DFT results

| Crystal | Space group | Theory | Vzz at the Fr nucleus [×10²¹ V/m²] | Asymmetry parameter η of the Fr EFG tensor |
|---|---|---|---|---|
| FrAs2 | C2/m, monoclinic | r2SCAN+rVV10 | -21.0 | 0.84 |